First-principles data

We ran DFT-HSE06 on Tb3OsO7 (space group Cmcm) (remark: 4f levels left out) and found that its theoretical energy band gap is 2.51 eV.
When HfZrRh4Zn2 (space group P4/mmm) is calculated with DFT-r2SCAN, the free-carrier plasma frequency is 2.89 eV, the √⟨v_F²⟩ is 5.38 ×10⁵ m/s, the product of resistivity and mean free path is 34.5 ×10⁻¹⁶ Ω m², the lowest plasma frequency ωp is 2.86 eV, the maximum Drude plasma frequency is 2.96 eV and the ρλ product along the best axis is 32.5 ×10⁻¹⁶ Ω m².
We ran r²SCAN with HSE06 band edges on interstitial O in MgZn3O4 (space group Pmn21) (in the growth that favours it most) and found that its E_form (EF at midgap) is 2.83 eV.
We ran r²SCAN+U+rVV10 on NiSn2O5 (space group P2_1/c) and found that its formation energy from the elements is -1.76 eV atom⁻¹.